First-principles data

Within r2SCAN+rVV10, C14H18CoN12O8 (P-1) is found to have a mean Bader basin volume (Co) of 9.0 Å³, a mean Bader basin volume (C) of 8.1 Å³, a mean Bader basin volume (O) of 17.4 Å³, a mean Bader basin volume (N) of 13.2 Å³ and a mean Bader basin volume (H) of 4.0 Å³. Within r²SCAN, ScPd3Pt (C2/m) is found to have a mean Bader basin volume (Sc) of 9.8 Å³, a mean Bader basin volume (Pd) of 16.8 Å³ and a mean Bader basin volume (Pt) of 18.7 Å³. LaMg2Rh2 (P4/mbm) was studied in r²SCAN, where its mean Bader basin volume (La) equals 22.0 Å³, its mean Bader basin volume (Mg) equals 6.1 Å³ and its mean Bader basin volume (Rh) equals 29.7 Å³. Within r²SCAN, MgCu2Al (Fm-3m) is found to have a mean Bader basin volume (Mg) of 5.2 Å³, a mean Bader basin volume (Cu) of 19.3 Å³ and a mean Bader basin volume (Al) of 11.4 Å³. SrY5In3 (P6_3/mcm) was studied in r²SCAN, where its mean Bader basin volume (Sr) equals 21.2 Å³, its mean Bader basin volume (Y) equals 21.2 Å³ and its mean Bader basin volume (In) equals 45.9 Å³. LaAuGe2 (Cmcm) was studied in r²SCAN, where its mean Bader basin volume (La) equals 23.2 Å³, its mean Bader basin volume (Au) equals 24.0 Å³ and its mean Bader basin volume (Ge) equals 21.0 Å³. Y5Bi3 (Pnma) was studied in r2SCAN+rVV10, where its mean Bader basin volume (Y) equals 20.7 Å³ and its mean Bader basin volume (Bi) equals 43.5 Å³. Within r²SCAN, TiNbSn (Cmcm) is found to have a mean Bader basin volume (Ti) of 12.7 Å³, a mean Bader basin volume (Nb) of 18.5 Å³ and a mean Bader basin volume (Sn) of 24.8 Å³. Within r²SCAN, Ti3Mn2 (P4/mmm) is found to have a mean Bader basin volume (Ti) of 12.4 Å³ and a mean Bader basin volume (Mn) of 17.5 Å³. LaPt2Ga (Pnma) was studied in r²SCAN, where its mean Bader basin volume (La) equals 20.2 Å³, its mean Bader basin volume (Pt) equals 23.0 Å³ and its mean Bader basin volume (Ga) equals 13.2 Å³. RuRhInSn (Pmmm) was studied in r²SCAN, where its mean Bader basin volume (Ru) equals 17.8 Å³, its mean Bader basin volume (Rh) equals 17.7 Å³, its mean Bader basin volume (In) equals 14.6 Å³ and its mean Bader basin volume (Sn) equals 15.9 Å³. NiAgZn4 (C2/m) was studied in r²SCAN, where its mean Bader basin volume (Ni) equals 12.9 Å³, its mean Bader basin volume (Ag) equals 17.3 Å³ and its mean Bader basin volume (Zn) equals 13.0 Å³. CaRh2GaGe (P4/nmm) was studied in r²SCAN, where its mean Bader basin volume (Ca) equals 13.3 Å³, its mean Bader basin volume (Rh) equals 21.6 Å³, its mean Bader basin volume (Ga) equals 15.5 Å³ and its mean Bader basin volume (Ge) equals 16.9 Å³. Na3AmSb2 (P-3m1) was studied in r2SCAN+rVV10, where its mean Bader basin volume (Na) equals 10.2 Å³, its mean Bader basin volume (Am) equals 26.4 Å³ and its mean Bader basin volume (Sb) equals 52.9 Å³. La5PtTe4 (I4/mmm) was studied in r2SCAN+rVV10, where its mean Bader basin volume (La) equals 24.3 Å³, its mean Bader basin volume (Pt) equals 37.9 Å³ and its mean Bader basin volume (Te) equals 41.7 Å³. Within r2SCAN+rVV10, Ti2TeS3 (Pm) is found to have a mean Bader basin volume (Ti) of 9.2 Å³, a mean Bader basin volume (Te) of 33.5 Å³ and a mean Bader basin volume (S) of 26.2 Å³. Within r²SCAN, CrS2 (Fd-3m) is found to have a mean Bader basin volume (Cr) of 9.1 Å³ and a mean Bader basin volume (S) of 22.8 Å³. Ag3TaF8 (C2/c) was studied in r²SCAN, where its mean Bader basin volume (Ag) equals 18.8 Å³, its mean Bader basin volume (Ta) equals 8.2 Å³ and its mean Bader basin volume (F) equals 12.4 Å³. La3Pd2Zn9 (Immm) was studied in r²SCAN, where its mean Bader basin volume (La) equals 22.3 Å³, its mean Bader basin volume (Pd) equals 21.4 Å³ and its mean Bader basin volume (Zn) equals 17.5 Å³. AgTeSe4 (P2/c) was studied in r2SCAN+rVV10, where its mean Bader basin volume (Ag) equals 21.7 Å³, its mean Bader basin volume (Te) equals 29.9 Å³ and its mean Bader basin volume (Se) equals 27.6 Å³. Ir7Zn5B3 (Pmma) was studied in r²SCAN, where its mean Bader basin volume (Ir) equals 16.8 Å³, its mean Bader basin volume (Zn) equals 10.3 Å³ and its mean Bader basin volume (B) equals 6.0 Å³. NbRhPtZn (I-4m2) was studied in r²SCAN, where its mean Bader basin volume (Nb) equals 12.5 Å³, its mean Bader basin volume (Rh) equals 16.5 Å³, its mean Bader basin volume (Pt) equals 19.1 Å³ and its mean Bader basin volume (Zn) equals 11.4 Å³. Zr4RhIr (I422) was studied in r²SCAN, where its mean Bader basin volume (Zr) equals 17.7 Å³, its mean Bader basin volume (Rh) equals 23.7 Å³ and its mean Bader basin volume (Ir) equals 26.6 Å³. Ti3Cu2In2 (Cmmm) was studied in r²SCAN, where its mean Bader basin volume (Ti) equals 12.6 Å³, its mean Bader basin volume (Cu) equals 16.0 Å³ and its mean Bader basin volume (In) equals 23.8 Å³.